According to r2SCAN, harmonic, LuAlO3 (Pnma) has a frequency of the lowest-lying optic mode at the Brillouin-zone centre (r²SCAN, imaginary taken as negative) of 97 1/cm, a largest vibrational wavenumber at the Brillouin-zone centre (r2SCAN, LO shift omitted) of 728 1/cm, a softest cell-doubling zone-boundary phonon in r2SCAN (imaginary frequencies given as negative) of 82 1/cm, a largest imaginary phonon frequency (r2SCAN, given as negative, 0 if none) of 0 1/cm, a max. phonon freq. (r2SCAN) of 758 1/cm and a phonon DOS centroid (r2SCAN) of 402 1/cm.